Simulation summary

When O on C's site next to a vacancy of C in 3C-SiC in F-43m is calculated with r2SCAN, the pair binding energy (positive if bound) for O<sub>C</sub><sup>2+</sup> + Vac<sub>C</sub><sup>2+</sup> ⇌ (O<sub>C</sub>-Vac<sub>C</sub>)<sup>4+</sup> is -1.60 eV, the pair binding energy (positive if bound) for O<sub>C</sub><sup>2+</sup> + Vac<sub>C</sub><sup>+</sup> ⇌ (O<sub>C</sub>-Vac<sub>C</sub>)<sup>3+</sup> is -0.18 eV, the pair binding energy (positive if bound) for O<sub>C</sub><sup>2+</sup> + Vac<sub>C</sub><sup>0</sup> ⇌ (O<sub>C</sub>-Vac<sub>C</sub>)<sup>2+</sup> is 1.28 eV, the pair binding energy (positive if bound) for O<sub>C</sub><sup>+</sup> + Vac<sub>C</sub><sup>0</sup> ⇌ (O<sub>C</sub>-Vac<sub>C</sub>)<sup>+</sup> is 1.76 eV and the pair binding energy (positive if bound) for O<sub>C</sub><sup>0</sup> + Vac<sub>C</sub><sup>0</sup> ⇌ (O<sub>C</sub>-Vac<sub>C</sub>)<sup>0</sup> is 2.09 eV.